Calculated properties

DFT (PBEsol) run on ZrTi2Ni4Si4 (No. 71) finished: cell volume = 286.7 Å³, number of formula units Z = 2